DFT results

[PET-MAD-S 1.6 (machine-learned potential)] SrMgAg2AlIn (space group C2/m, #12): cell volume V (24 atoms) = 563.8 Å³
[PBEsol] MnFe2Pd3 (space group Pmmm, #47): cell volume V (Z = 1) = 81.61 Å³
[r²SCAN+rVV10] SrCr2Te4 (space group Imma): cell volume V (Z = 4) = 828.2 Å³
[PBEsol] Gd2CuO4 (space group I4/mmm): cell volume V (Z = 2) = 175.4 Å³
[AM05] CeB4 (space group P4/mbm, #127): cell volume V = 204.8 Å³, number of atoms in the cell = 20
[PET-OMat-S (machine-learned potential)] AuCuSn2 (space group P-3m1): cell volume V (Z = 1) = 86.48 Å³, volume per atom = 21.62 Å³
[r²SCAN+rVV10] YScSb (space group P4/nmm, #129): cell volume V = 152.6 Å³, number of formula units Z = 2
[PBE] Tb2CoS4 (space group Fd-3m, #227): cell volume V = 1317 Å³, number of formula units Z = 8